Simulation summary

Calculations on NiAsO3 (P1) with r2SCAN+U, quasi-harmonic to first order, at constant pressure, with the electrons' part, if any yield a C_p(300 K) from r2SCAN+U of 93.5 J/(mol K). With r2SCAN+U, quasi-harmonic to first order, at constant pressure, with the electrons' part, if any, we obtain for Mn3Ni2O8 (C2/m, no. 12) a C_p(300 K) from r2SCAN+U of 233 J/(mol K). With r2SCAN+U, quasi-harmonic to first order, at constant pressure, with the electrons' part, if any, we obtain for 9R-BaMnO3 (R-3m) a C_p(300 K) from r2SCAN+U of 99.5 J/(mol K). Calculations on MoBO4 (I41/amd) with r2SCAN+U, quasi-harmonic to first order, at constant pressure, with the electrons' part, if any yield a C_p(300 K) from r2SCAN+U of 89.4 J/(mol K).